| Crystal | Space group | Theory | Result |
|---|---|---|---|
| Nb4Mo3Pt | Pmmm | DFT (PBEsol) | unit cell volume 130.5 Å³; number of atoms in the cell 8 |
| ScCu<sub>3</sub> | I4/mmm | PET-OMat-S (machine-learned potential) | unit cell volume (8 atoms) 114.0 Å³ |
| V3CoNi2 | P4/mmm | PET-OMat-S (machine-learned potential) | unit cell volume (6 atoms) 70.81 Å³; volume per atom 11.80 Å³ |
| Ga<sub>3</sub>Al<sub>2</sub>PSb<sub>3</sub>As | Cm | PET-OMat-S (machine-learned potential) | unit cell volume (20 atoms) 533.5 Å³; volume per atom 26.68 Å³ |
| Sb<sub>2</sub>TeSe<sub>2</sub> | R-3m | r²SCAN+rVV10 | unit cell volume (hexagonal axes) 434.2 Å³; number of formula units Z 3; volume per atom 28.95 Å³ |
| Al5As3Sb2 | Cm | DFT (PBEsol) | unit cell volume 506.4 Å³; number of formula units Z 2 |
| Ta<sub>3</sub>SbO<sub>10</sub> | Pmm2 | DFT (PBEsol) | unit cell volume (14 atoms) 193.4 Å³; volume per atom 13.81 Å³ |
| TaRh<sub>2</sub> | C2/m | HISS | unit cell volume (6 atoms) 90.08 Å³; volume per atom 15.01 Å³ |
| Ba<sub>2</sub>Mg<sub>2</sub>P<sub>2</sub>O | I4/mmm | DFT (PBEsol) | unit cell volume 305.4 Å³; number of atoms in the cell 14; volume per atom 21.81 Å³ |
| Li2Pd3SN8 | R-3m | DFT (r2SCAN) | unit cell volume (hexagonal axes) 443.8 Å³; number of atoms in the cell 42 |
| Ti<sub>2</sub>SO | Imm2 | DFT (PBEsol) | unit cell volume 97.30 Å³; number of formula units Z 2 |
| Si2H6Te | Pnn2 | r²SCAN+D4 | unit cell volume (18 atoms) 300.2 Å³; volume per atom 16.68 Å³ |